- KTaS3 (Pm-3m): revTPSS cell volume (Z = 1) 113.8 Å³
- RhZn2Al6 (P-62m): DFT (LDA) volume of the conventional unit cell 134.8 Å³, number of formula units Z 1, volume per atom 14.98 Å³